First-principles data

compound & symmetry & functional & result \\
\hline
RuNiYGe$_{2}$ & I$\bar{4}$m2, No. 119 & r²SCAN & states at the Fermi level per eV per atom of its element (Y 4d) 0.56; states at the Fermi level per eV per atom of its element (Ni 3d) 0.43; states at the Fermi level per eV per atom of its element (Ru 4d) 0.69; states at the Fermi level per eV per atom of its element (Ge 4s) 0.026; states at the Fermi level per eV per atom of its element (Ge 4p) 0.19 \\
ZnLa$_{4}$ & I4/mmm, No. 139 & r²SCAN & states at the Fermi level per eV per atom of its element (La 5d) 0.85; states at the Fermi level per eV per atom of its element (La 4f) 0.098; states at the Fermi level per eV per atom of its element (Zn 3d) 0.014 \\